First-principles data

When NdSbSiO6 (P312) is calculated with r2SCAN, the bulk modulus K is 173 GPa.